DFT results

crystal	space group	method	result
KIrS2	No. 194	GGA-PBEsol	c13 43.59 GPa; c33 87.20 GPa; c44 32.80 GPa; Poisson's ratio (Hill) 0.273; vL (polycrystal) 4.574 km s⁻¹; S-wave velocity of the polycrystalline material 2.556 km s⁻¹
Na3SeO4H	P-43m	revM06	calculated band gap 5.9 eV
Sc8As3NS3	No. 166	r²SCAN	N(EF) 0.56 per eV per atom
ordered Ta0.5Nb0.5PtGa	No. 6	r²SCAN	average Bader volume of Ta 14.8 Å3; average Bader volume of Nb 14.6 Å3; average Bader volume of Pt 24.7 Å3; average Bader volume of Ga 15.2 Å3